MnPtNi6 (P4/mmm) by DFT (LDA) (remark: another spin order may be lower) => magnetic moment per formula unit 5.15 μB
KAuSe2 (P2/m) by DFT (r2SCAN) => net moment per formula unit 0.00 μB